Task: estimate the MACE-MPA-0+D3(BJ) (machine-learned potential) result for M-YTaO4 (C2/c).
Answer: unit-cell volume (Z = 4) 298.2 Å³ and volume per atom 12.42 Å³

Task: estimate the WC result for MgCdZn2Te2S2 (P2).
Answer: unit-cell volume 204.8 Å³ and number of atoms in the cell 8

Task: estimate the r²SCAN result for AgNiAl2 (Pmma).
Answer: unit-cell volume 114.0 Å³ and number of formula units Z 2

Q: What does r²SCAN give for Sr2CmSbO6 (P21/c)?
A: The unit-cell volume is 293.0 Å³ and the number of atoms in the cell is 20.

Q: What does GGA-PBE give for hcp V (P63/mmc)?
A: The unit-cell volume is 27.86 Å³ and the number of atoms in the cell is 2.

Q: What does PET-OMat-S (machine-learned potential) give for LaLuCo2Si2 (Imma) (remark: doubtful: it relaxed to a cell whose proportions differ from the given one's by over 8%)?
A: The unit-cell volume (24 atoms) is 436.1 Å³.

Q: What does LDA give for MoWF10 (P-1)?
A: The unit-cell volume is 145.4 Å³, the number of formula units Z is 1 and the volume per atom is 12.12 Å³.

Task: estimate the r²SCAN+rVV10 result for Au2RuSe3 (P21).
Answer: unit-cell volume (Z = 4) 496.8 Å³ and volume per atom 20.70 Å³